Calculated properties

At the r2SCAN level, Zr7AlC8 in Fm-3m (spin polarisation off) shows a calculated density of 6.19 g/cm^3, an E_coh of 7.26 eV atom⁻¹ and a density of states at the Fermi energy of 0.257 per eV per atom.

According to r2SCAN+rVV10, Nb2VSe8S in P21/m has a calculated density of 5.91 g/cm^3, an energy above the lowest-energy combination of other phases of 32 meV/atom, an E_coh of 4.35 eV atom⁻¹ and a density of states at the Fermi energy of 0.25 per eV per atom.

According to r2SCAN, KBa5BiZn3Ge5O21 in P2 has a calculated density of 5.09 g/cm^3, an energy above the lowest-energy combination of other phases of 44 meV/atom and an E_coh of 4.85 eV atom⁻¹.

At the r2SCAN+rVV10 level, glassy La0.51Al0.34Zr0.15OxNy (N/(N+O) = 0.16) (remark: a learned potential made the glass) shows a mass density (ρ) of 5.25 g/cm^3.

At the r2SCAN+rVV10 level, LaAgSb2O5 in P21 shows a calculated density of 6.59 g/cm^3, an energy above the lowest-energy combination of other phases of 81 meV/atom, an E_coh of 4.99 eV atom⁻¹ and a density of states at the Fermi energy of 0.03 per eV per atom.

At the PBEsol level, TiPd in P4/mmm shows a calculated density of 8.385 g/cm^3, a mean nearest-neighbor separation of 2.726 Å, a lattice constant a of 3.320 Å, a lattice parameter c of 2.772 Å and a mean distance d_avg of the 14 nearest atoms from the Ti site of 2.902 Å.

According to r2SCAN, KBaZnFeO4 in P-1 has a calculated density of 4.76 g/cm^3, an energy above the lowest-energy combination of other phases of 65 meV/atom and an E_coh of 4.52 eV atom⁻¹.

At the HSE06 level, Al11O15N in P1 shows a calculated density of 3.70 g/cm^3 and an energy above the lowest-energy combination of other phases of 51 meV/atom.

According to r2SCAN+rVV10, glassy Ge45Se16Te39 (remark: a learned potential made the glass) has a mass density (ρ) of 5.275 g/cm^3, an elastic modulus of 27.342 GPa, a mean number of nearest neighbours of 2.896, a mean bond distance of 2.630 Å and a ΔE_f of -0.003 eV atom⁻¹.

According to r2SCAN, LiNdRuSi in P4/nmm has a calculated density of 5.01 g/cm^3.

At the r2SCAN level, Pt2AuAl2 in P4/mbm (remark: elastically unstable) shows a calculated density of 13.8 g/cm^3.

At the PBEsol level, HfTiC2 in P4/mmm shows a calculated density of 9.314 g/cm^3, a mean nearest-neighbor separation of 2.230 Å, a lattice constant a of 3.164 Å, a lattice parameter c of 4.459 Å and a mean distance d_avg of the 6 nearest atoms from the Ti site of 2.235 Å.